DFT results

With r²SCAN, we obtain for CaEu2BN3 (P4/mmm, No. 123) a shear modulus of 45 GPa and a Young's modulus of 114 GPa.